Calculated properties

r2SCAN meta-GGA run on C49 HfGe2 finished: magnetic moment per atom = 0.00 Bohr magnetons per atom
DFT (PBEsol) run on Na5Sb2H (P4mm) finished: magnetic moment per atom = 0.00 Bohr magnetons per atom
r2SCAN meta-GGA run on Y2FeOs3 (R-3m) finished: magnetic moment per atom = 0.39 Bohr magnetons per atom
r2SCAN meta-GGA run on Mg2Ni3Sn (P-3m1) finished: magnetic moment per atom = 0.00 Bohr magnetons per atom
r²SCAN+rVV10 run on Cs2SiH2Cl4 (I4/mmm) finished: magnetic moment per atom = 0.00 Bohr magnetons per atom
r2SCAN meta-GGA run on ThIr (Cmcm) finished: magnetic moment per atom = 0.00 Bohr magnetons per atom
r2SCAN meta-GGA run on boehmite (AlO(OH)) (Cmc2_1) finished: magnetic moment per atom = 0.00 Bohr magnetons per atom
HSE06 hybrid DFT run on orthorhombic CaZrO3 (Pnma) finished: magnetic moment per atom = 0.00 Bohr magnetons per atom
r2SCAN meta-GGA run on Li2ScPb (Fm-3m) finished: magnetic moment per atom = 0.00 Bohr magnetons per atom
r²SCAN+rVV10 run on LaSiH (Cmcm) finished: magnetic moment per atom = 0.00 Bohr magnetons per atom
DFT (PBE) run on Y4Pt7Al6 (Im-3m) finished: magnetic moment per atom = 0.00 Bohr magnetons per atom
r²SCAN+rVV10 run on PbBiTe4 (P2/m) finished: magnetic moment per atom = 0.00 Bohr magnetons per atom
r²SCAN+rVV10 run on Rb3Sb7 (R3m) finished: magnetic moment per atom = 0.00 Bohr magnetons per atom
r2SCAN meta-GGA run on Na2LuScO4 (R-3m) finished: magnetic moment per atom = 0.00 Bohr magnetons per atom
r2SCAN meta-GGA run on LaY (R-3m) finished: magnetic moment per atom = 0.00 Bohr magnetons per atom
r2SCAN meta-GGA run on FeMoO4 (C2/m) finished: magnetic moment per atom = 0.00 Bohr magnetons per atom